First-principles data

At the r²SCAN+rVV10 level, C₅H₉GdN₂O₈ (C222₁) shows an AFM ordering temperature (T_N) of 0.34 K, a magnetic transition temperature (MFA) of 0.52 K, a Curie–Weiss θ of -0.68 K, a magnon band width of 0.044 meV, a largest spin-wave velocity of 0.028 km s⁻¹ and a minimum magnon velocity v_min of 0.01 km s⁻¹.

According to r²SCAN+rVV10, LaFeC (Fmmm) has a ΔE_f of -0.10 eV/atom.